Calculated properties

At the r²SCAN+U level, CrF3 (space group Cmcm, orthorhombic) shows a total magnetic moment of 0.00 μB/formula unit.
At the PBEsol+U+SOC level, Gd2BaO3 (space group C2/m, monoclinic) shows a magnetic moment of 0.00 μB/formula unit.
According to PBE+U, HgAgEu (space group Pnma, orthorhombic) (remark: another spin order may be lower) has a net magnetic moment per f.u. of 7.29 μB.
According to HSE06, La3B6O10H9 (space group Pm, monoclinic) has a magnetic moment per formula unit of 0.00 μB.
According to HSEsol, MnLiCs2I6 (space group P-3m1, trigonal) (remark: another spin order may be lower) has a total spin moment of 4.0 μB/formula unit.
At the r²SCAN+U level, W3ZrO8 (space group P3m1, trigonal) shows a magnetic moment per formula unit of 0.00 μB.
According to PBEsol, Al8Fe4Th (space group I4/mmm, tetragonal) (remark: other calculations of this phase find no net moment) has a net magnetic moment of 5.05 μB per formula unit.
According to r²SCAN, Sr5P8 (space group C2/m, monoclinic) has a total spin moment of 0.00 μB per formula unit.
According to r²SCAN, Sr2BaGe3O9 (space group P-1, triclinic) has a total spin moment of 0.00 μB/formula unit.
According to rev-vdW-DF2, VSn2Se6 (space group P-3m1) (remark: another spin order may be lower) has a magnetic moment of 1.16 μB per formula unit.
At the r²SCAN level, Pt2FeTi (space group I4/mmm, tetragonal) shows a magnetic moment per formula unit of 2.7 μB.
According to r²SCAN, Pt3Cs2S4 (space group Fmmm, orthorhombic) has a total magnetic moment per formula unit of 0.00 μB.